Calculated properties

1. zirconium tantalum ruthenium boride (Zr₂TaRu₅B₂) in P4/mbm, No. 127: DFT (r2SCAN) volume of the unit cell (Z = 2) 276.0 Å³
2. Yb₄SiSe₃ in I4/mmm, No. 139: DFT (PBEsol) unit cell volume 375.5 Å³, number of atoms in the cell 16, volume per atom 23.47 Å³
3. tantalum niobium phosphide (TaNbP₂) in Imm2, No. 44: DFT (PBE) volume of the conventional unit cell (24 atoms) 382.3 Å³
4. TiMoSiC₃ in P3m1, No. 156: PET-OMat-S (machine-learned potential) unit cell volume 73.41 Å³, number of atoms in the cell 6